Crystal & Symmetry & Functional & Result \\
\hline
Pt-Au compound PtAu$_2$ & I4/mmm & SCAN & unit-cell volume 97.54 Å³; number of atoms in the cell 6; volume per atom 16.26 Å³ \\
GaBN2 & I-42d & r²SCAN & unit-cell volume 132.2 Å³; number of formula units Z 4 \\
gold gallium selenide AuGaSe$_2$ & P-4m2 & r²SCAN & unit-cell volume (4 atoms) 98.42 Å³ \\
C$_4$Si & R-3m & r²SCAN & unit-cell volume (hexagonal axes, 30 atoms) 227.4 Å³; volume per atom 7.581 Å³ \\
mercury zinc telluride Hg$_3$ZnTe$_4$ & Fmm2 & r²SCAN & unit-cell volume 1078 Å³; number of formula units Z 4 \\
Mg-Ru-Sn compound MgRu$_4$Sn$_3$ & R3 & r²SCAN & unit-cell volume (hexagonal axes) 399.8 Å³; number of atoms in the cell 24 \\
tetragonal double perovskite WCdSr$_2$O$_6$ & - & r²SCAN & unit-cell volume (20 atoms) 272.8 Å³ \\
palladium nickel silicide PdNiSi & F-43m & GGA-PBE & unit-cell volume (12 atoms) 175.4 Å³ \\
Mg-Pt-In compound MgPtIn & F-43m & GGA-PBEsol & unit-cell volume (12 atoms) 249.7 Å³ \\
platinum hafnium sulfide Pt$_2$HfS$_4$ & I4$_1$/a & r2SCAN+rVV10 & unit-cell volume (28 atoms) 496.2 Å³ \\
bismuth(III) arsenate & I4$_1$/a & HSE06 & unit-cell volume (24 atoms) 303.1 Å³; volume per atom 12.63 Å³ \\
layered hexagonal AlN & P63/mmc & r²SCAN & unit-cell volume (4 atoms) 38.73 Å³ \\
lithium vanadium oxide Li$_3$V$_2$O$_5$ & Fddd & r2SCAN+U & unit-cell volume 1386 Å³; number of atoms in the cell 160; volume per atom 8.660 Å³ \\
Ni-Pt-Ag-Cu compound NiPtAg$_2$Cu$_4$ & P4/mmm & EAM (force field) & unit-cell volume (Z = 2) 217.2 Å³ \\
BaPdSc$_4$O$_{12}$H$_8$ & P-1 & r2SCAN+rVV10 & unit-cell volume (Z = 1) 248.6 Å³; volume per atom 9.560 Å³ \\
Ag & Fm-3m & HSE06 & unit-cell volume (4 atoms) 70.96 Å³; volume per atom 17.74 Å³ \\